{"compound": "full-Heusler ZrRu2Sn", "system": "ε_biax = -1% in the (001) plane", "method": "DFT-HSE06", "remark": "without LO-TO splitting", "top zone-centre optical mode [1/cm]": 233}
{"compound": "AuCuAg", "space_group": "P3m1", "method": "MACE-MPA-0 (machine-learned potential)", "remark": "without LO-TO splitting", "top zone-centre optical mode [1/cm]": 154}
{"compound": "Sc3Te2S2", "space_group": "C2/m", "method": "MACE-MPA-0 (machine-learned potential)", "remark": "without LO-TO splitting", "top zone-centre optical mode [1/cm]": 265}
{"compound": "TaNb2Ge6", "space_group": "C222", "method": "DFT-PBEsol", "remark": "without LO-TO splitting", "top zone-centre optical mode [1/cm]": 266}
{"compound": "Lu6P3TeSe2", "space_group": "C2/m", "method": "DFT-HSE06", "remark": "without LO-TO splitting", "top zone-centre optical mode [1/cm]": 343}
{"compound": "Ti2V", "space_group": "P-3m1", "method": "DFT-PBEsol", "remark": "without LO-TO splitting", "top zone-centre optical mode [1/cm]": 179}
{"compound": "PtAu3", "space_group": "P4/mmm", "method": "PET-OMAD-S (machine-learned potential)", "remark": "without LO-TO splitting", "top zone-centre optical mode [1/cm]": 164}
{"compound": "BaGa2O4 (barium gallate)", "space_group": "Ama2", "method": "DFT-r2SCAN", "remark": "without LO-TO splitting", "top zone-centre optical mode [1/cm]": 804}
{"compound": "SrInN", "space_group": "P4/nmm", "method": "DFT-r2SCAN", "remark": "without LO-TO splitting", "top zone-centre optical mode [1/cm]": 614}
{"compound": "Ga7P3N2Sb2", "space_group": "R3m", "method": "DFT-PBEsol", "remark": "without LO-TO splitting", "top zone-centre optical mode [1/cm]": 591}
{"compound": "PbAs2O6", "space_group": "P-31m", "method": "DFT-r2SCAN", "remark": "without LO-TO splitting", "top zone-centre optical mode [1/cm]": 743}
{"compound": "Zn3MnSe4", "space_group": "P-43m", "method": "DFT-r2SCAN", "remark": "without LO-TO splitting", "top zone-centre optical mode [1/cm]": 254}
{"compound": "Li5Cu3Ti3GeO12", "space_group": "P-1", "method": "r2SCANh", "remark": "without LO-TO splitting", "top zone-centre optical mode [1/cm]": 778}
{"compound": "AuAsO4", "space_group": "I-4", "method": "DFT-r2SCAN", "remark": "without LO-TO splitting", "top zone-centre optical mode [1/cm]": 822}
{"compound": "Cu3POSe3", "space_group": "Cm", "method": "DFT-r2SCAN", "remark": "without LO-TO splitting", "top zone-centre optical mode [1/cm]": 998}
{"compound": "CoAg3C6As6", "space_group": "P-31m", "method": "DFT-PBEsol", "remark": "without LO-TO splitting", "top zone-centre optical mode [1/cm]": 1104}